Calculated properties

r2SCAN gives TiFeCoSn in F-43m, #216 an orbital-resolved DOS at E_F for Ti 3d (eV⁻¹ per Ti atom) of 0.28, an orbital-resolved DOS at E_F for Fe 3d (eV⁻¹ per Fe atom) of 0.38, an orbital-resolved DOS at E_F for Co 3d (eV⁻¹ per Co atom) of 0.36, an orbital-resolved DOS at E_F for Sn 5s (eV⁻¹ per Sn atom) of 0.008 and an orbital-resolved DOS at E_F for Sn 5p (eV⁻¹ per Sn atom) of 0.12. r2SCAN gives neutral Vac_Zr (site 1 of 2) in ordered Zr0.75Ti0.25N in I4/mmm, #139 (32-atom cell, from the pure elements) an energy of formation of 3.16 eV.